{"formula": "Ca2Ga2GeO7", "sg": "P21", "xc": "r2SCAN meta-GGA", "V/N [A^3/atom]": 13.4}
{"formula": "NiCu", "sg": "P4/nmm", "xc": "r2SCAN meta-GGA", "nickel electric field gradient (Vzz) [×10²¹ V/m²]": 0.38, "quadrupole asymmetry parameter for nickel": 0.00, "modulus of the nickel nuclear quadrupole coupling e²Qq/h [MHz]": 1.47, "position of the highest-frequency peak in the nickel NQR spectrum [MHz]": 0.735, "copper electric field gradient (Vzz) [×10²¹ V/m²]": -0.09, "quadrupole asymmetry parameter for copper": 0.00}
{"formula": "Rb2CeBr4F2", "sg": "C2/m", "xc": "r2SCAN+rVV10", "electron effective mass for density of states calculations [m_e]": 42, "effective conduction band density of states (300 K) [per cm³]": 6.8e+21, "CB1–CB2 separation [eV]": 0.12, "hole effective mass [m_e]": 1.9, "density of states effective mass of holes [m_e]": 3.5, "effective density of states for holes at T = 300 K [per cm³]": 1.6e+20}
{"formula": "AlWO4", "sg": "C2/m", "case": "p-type carriers", "xc": "HSE06+SOC", "remark": "The holes are so heavy that they may hop rather than move in bands, which the calculation assumes", "largest ratio of power factor to scattering time at 300 K [×10¹⁰ W/(m K² s)]": 12, "largest ratio of power factor to scattering time at 600 K [×10¹⁰ W/(m K² s)]": 9.0, "largest ratio of power factor to scattering time at 900 K [×10¹⁰ W/(m K² s)]": 6.8}
{"formula": "glassy N33Ta67", "xc": "r2SCAN meta-GGA", "remark": "a learned potential made the glass; some cells are partly ordered", "harmonic specific heat at 100 K [kJ/(kg K)]": 0.100, "harmonic specific heat at 150 K [kJ/(kg K)]": 0.127, "harmonic specific heat at 200 K [kJ/(kg K)]": 0.145, "harmonic specific heat at 250 K [kJ/(kg K)]": 0.158, "harmonic specific heat at 300 K [kJ/(kg K)]": 0.167, "harmonic specific heat at 400 K [kJ/(kg K)]": 0.178}
{"formula": "Mg3VI8", "sg": "R-3m", "xc": "r2SCAN+U+rVV10", "abs(m_spin) on V (SOC) [μ_B]": 2.70}
{"formula": "LuBiO3", "sg": "R3c", "xc": "r2SCAN meta-GGA", "modulus of the bismuth nuclear quadrupole coupling e²Qq/h [MHz]": 428, "position of the highest-frequency peak in the bismuth NQR spectrum [MHz]": 71.3, "oxygen electric field gradient (Vzz) [×10²¹ V/m²]": 5.60, "quadrupole asymmetry parameter for oxygen": 0.20, "modulus of the oxygen nuclear quadrupole coupling e²Qq/h [MHz]": 3.47, "position of the highest-frequency peak in the oxygen NQR spectrum [MHz]": 1.03}
{"formula": "TiNb4Mn5", "sg": "P4/mmm", "xc": "r2SCAN meta-GGA", "Fermi-level DOS projected onto Ti 3d orbitals (per eV per Ti atom)": 0.18, "Fermi-level DOS projected onto Nb 4d orbitals (per eV per Nb atom)": 0.15, "Fermi-level DOS projected onto Mn 3d orbitals (per eV per Mn atom)": 0.39}